Computed values

formula  symmetry  case  functional  result
Sn3SiGe4  Amm2  -  r²SCAN  min. optical phonon freq. at Γ (imag. as negative) 45.36 cm^-1
BaCaMg2In2  P-3m1  -  r²SCAN  V_zz(In) 12.1 ×10²¹ V/m²; In-site field-gradient asymmetry parameter 0.00; In quadrupolar coupling magnitude 226 MHz; highest ν_NQR(In) 37.7 MHz
Ti2IrSe6  C2/m  -  r2SCAN+rVV10  V_zz(Ti) -3.89 ×10²¹ V/m²; Ti-site field-gradient asymmetry parameter 0.34; Ti quadrupolar coupling magnitude 23.2 MHz; highest ν_NQR(Ti) 4.91 MHz
TiNiSi4  F222  in the TiNiGe4 lattice  DFT-LDA  density of states within about 0.2 eV of the Fermi energy 0.561 states/eV per atom
lanthanum selenite (La2(SeO3)3)  Pnma  -  r²SCAN  distance to the convex hull 0.0 meV atom⁻¹; E_coh per atom 4.97 eV/atom; theoretical density 5.07 g cm⁻³
HgZnAs4  P4_1  -  r2SCAN+rVV10  K_0 58 GPa
C10H16N4O2  P-1  -  r2SCAN+rVV10  effective mass of electrons at an angle of 9° to [101] 14 m₀; electron effective mass at 20° from the normal to the ac plane 44 m₀
CsTaF6  R-3  on the lattice of TlTaF6  GGA-PBEsol  mean nearest-neighbour distance 2.047 Å; avg. NN distance at the Cs site (6 neighbors) 2.983 Å
R-3m KLaTe2(0001) on R-3m Sr3V2O8(0001)  -  -  r2SCAN+rVV10 with HSE06 band edges  VBM of KLaTe2 relative to Sr3V2O8 2.00 eV; CBM of KLaTe2 relative to Sr3V2O8 -1.27 eV
Hg2GeS4  I-4  -  r²SCAN  ΔH_f -0.3 eV/atom
LaLuSe3  Pnma  -  HSEsol  min. optical phonon freq. at Γ (imag. as negative) 26.60 cm^-1
TlErSe2  R-3m  -  r2SCAN+rVV10  Tl RMS displacement per axis at 0 K 0.045 Å; Er RMS displacement per axis at 0 K 0.035 Å; Se RMS displacement per axis at 0 K 0.043 Å
AuSb2S2  P2_1/m  sheet, 1L  r2SCAN+SOC  workfunction 5.5 eV
BiFeO(AsO4)  P-1  -  r2SCAN+U  elastic stiffness constant C45 8.1 GPa; elastic stiffness constant C46 8.0 GPa; elastic stiffness constant C56 5.1 GPa
Zr2CN  R-3m  -  r²SCAN  cell volume per atom 13 Å3/atom
BaZr2N3  Immm  -  r²SCAN  reflectivity for light of wavelength 450 nm 23 %; reflectivity for light of wavelength 550 nm 17 %; reflectivity for light of wavelength 633 nm 22 %; reflectivity for light of wavelength 650 nm 22 %
KAs4O6(N3)  P6/mmm  (0001) slab, terminated by a half-occupied layer of K, with 3 O beneath  r²SCAN  outward displacement of the outermost K atoms relative to the slab centre -0.60 Å
CsSrInBr6  P312  -  r2SCAN+rVV10  Bader volume averaged over Cs sites 40.2 Å3; Bader volume averaged over Sr sites 19.7 Å3; Bader volume averaged over In sites 15.2 Å3; Bader volume averaged over Br sites 43.0 Å3
CoGaIO6  P-31c  -  r²SCAN  ΔH_f -1.0 eV/atom
PrRe4Si2(001) slab  Cmmm  Re2Si2-terminated, with PrRe2 beneath  r²SCAN  workfunction 5.0 eV
MgRhGa(10-13) slab  P-3m1  -  r²SCAN  workfunction 3.7 eV
NaBa4Ge2ON5  P-1  -  HSE  theoretical band gap 2.8 eV
PTeO5  Pnma  -  r²SCAN  phosphorus 3p occupation number per atom 1.0; occupied P 3p band center relative to the Fermi level -7.04 eV; tellurium 5s occupation number per atom 1.2; occupied Te 5s band center relative to the Fermi level -9.62 eV; tellurium 5p occupation number per atom 1.4; occupied Te 5p band center relative to the Fermi level -8.10 eV
HgZnSe2  Cm  -  r2SCAN+rVV10  Hg-projected mean phonon frequency 60 cm^-1; Zn-projected mean phonon frequency 143 cm^-1; Se-projected mean phonon frequency 154 cm^-1